r2SCAN+U gives Cs2NaMoF6 [Fm-3m] a modulus of volume elasticity of 42 GPa, an elastic shear modulus of 22 GPa and an E of 56 GPa.
r2SCAN+rVV10 predicts that the lead aluminum telluride PbAl3Te4 [P-3m1] has a modulus of volume elasticity of 23 GPa, an elastic shear modulus of 14 GPa and an E of 34 GPa.
r2SCAN+rVV10 predicts that the sodium iodide NaI [P6_3/mmc] has a modulus of volume elasticity of 19 GPa, an elastic shear modulus of 10 GPa and an E of 26 GPa. As measured, NaI (Fm-3m) has a bulk modulus of 15.1 GPa (piston volume) and a shear modulus of 8.5 GPa (polycrystal, 298 K). As measured, NaI (NaCl structure, Fm-3m) has a Young's modulus of 21.85 GPa (polycrystal, 298 K, Voigt-Reuss-Hill average of single-crystal constants, from single-crystal elastic constants).
r2SCAN gives the Ba-Pt compound BaPt2 [Fd-3m] a modulus of volume elasticity of 116 GPa, an elastic shear modulus of 41 GPa and an E of 110 GPa.
r2SCAN+U predicts that the rubidium lithium iron oxide Rb2LiFeO4 [Cmc2_1] has a modulus of volume elasticity of 40 GPa, an elastic shear modulus of 15 GPa and an E of 40 GPa.
r2SCAN+rVV10 gives the silver iodide AgI [Fm-3m] a modulus of volume elasticity of 43 GPa, an elastic shear modulus of 13 GPa and an E of 36 GPa. When it is measured, the bulk modulus is 26 GPa (B1, 298 K, high-pressure phase, extrapolated to zero pressure, Birch-Murnaghan fit with K0' assumed 5.4, high-pressure X-ray diffraction). When AgI (β, P63mc) is measured, the shear modulus is 4.4 GPa and the Young's modulus is 12 GPa.
r2SCAN+rVV10 gives Sc2(CN2)3 [C2/m] a modulus of volume elasticity of 72 GPa, an elastic shear modulus of 24 GPa and an E of 66 GPa.
r2SCAN+rVV10 gives the cesium lithium chloride CsLiCl2 [P4/nmm] a modulus of volume elasticity of 22 GPa, an elastic shear modulus of 9 GPa and an E of 24 GPa.
r2SCAN+rVV10 predicts that Ni2UO6 [P312] has a modulus of volume elasticity of 220 GPa, an elastic shear modulus of 82 GPa and an E of 219 GPa.
r2SCAN gives the zinc hafnium fluoride ZnHfF6 [R-3] a modulus of volume elasticity of 14 GPa, an elastic shear modulus of 24 GPa and an E of 45 GPa.